Compound & Symmetry & Method & Colour CIELAB (L*) & Colour CIELAB (a*) & Colour CIELAB (b*) & Colour CIELAB (C*) \\
\hline
Ag3CdNa2 & R-3m & r²SCAN & 94 & -2 & 3 & 4 \\